Simulation summary

Cd4S2SeTe (Amm2) was studied in hybrid DFT (HSE06), where its unit cell volume equals 458.4 Å³ and its number of formula units Z equals 2.
Within DFT (r2SCAN), MnRhSi (P-62m) is found to have a volume of the conventional unit cell (Z = 3) of 124.3 Å³.
Within DFT (r2SCAN), La3Rh2Pt (P6_3/mcm, #193) is found to have a cell volume of 305.3 Å³, a number of atoms in the cell of 12 and a volume per atom of 25.44 Å³.
Within PET-OMat-S (machine-learned potential), SrTiO3 (Amm2) is found to have a volume of the unit cell (Z = 2) of 123.5 Å³.